First-principles data

compound; space group; method; remark; magnetic moment [μB per formula unit]
strontium nickelate (SrNiO3); Pnma; DFT-r2SCAN; -; 0.00
NaGeIO6; P312; DFT-r2SCAN; -; 0.00
Al3Bi5Br12; R-3c; DFT-r2SCAN; -; 0.00
Cs2CuAuCl6; I4/mmm; DFT-HSE06; -; 0.00
KBiO2; Cm; DFT-r2SCAN; -; 0.00
antifluorite dimagnesium germanide; -; DFT-r2SCAN; -; 0.00
Ga6PdY; P4/mmm; DFT-r2SCAN; -; 0.00
Al4AuMn; I422; DFT-PBE; another spin order may be lower; 2.26
Sn2MgY3; Pmn2_1; DFT-r2SCAN; -; 2.09
MnFeCo3PtNi2; P2/m; DFT-r2SCAN; another spin order may be lower; 13.56
Y4SiS3; I4/mmm; DFT-r2SCAN; -; 0.00
SnCoLa; P4/nmm; DFT-PBEsol; other calculations of this phase find no net moment; 0.60
ferberite (iron(II) tungstate); -; r2SCAN+U; -; 0.00
pre-perovskite lead titanium oxide; -; DFT-HSE06; -; 0.00
SnCuRe2Sb4; I-42m; DFT-r2SCAN; -; 0.00
iseite (Mo3Mn2O8); -; DFT-HSE06; -; 0.00
Al2MgGeAs4; I-4; r2SCAN+rVV10; -; 0.00
AgZr3; Pm-3n; DFT-r2SCAN; -; 0.00
Ba2SbI; Fm-3m; HSEsol; -; 0.00
Ni7Fe2; P-31m; DFT-PBEsol; -; 9.56
Ir2SrP2; P3_221; DFT-r2SCAN; -; 0.00
ZnCuMn; I4mm; DFT-PBE; -; 0.00
InGeSb; C2/m; r2SCAN+rVV10; -; 0.00
GaV3N; Cmcm; DFT-PBEsol; -; 0.00
AuAg2Na3S3; Fddd; r2SCANh; -; 0.00
WCr2N4; Fd-3m; DFT-r2SCAN; -; 0.00
PO2; Pnma; r2SCAN+rVV10; -; 0.00
AgBiTe2; R-3m; r2SCANh; -; 0.00
iron(III) oxide-hydroxide (FeO(OH)); Pca2_1; r2SCAN+rVV10; -; 0.00
Mo3InN5; P6_3/mmc; DFT-r2SCAN; -; 0.00
Ni8CoFe3; Pmmm; DFT-r2SCAN; another spin order may be lower; 16.47
GeTe3I2; P-3m1; rev-vdW-DF2; -; 0.00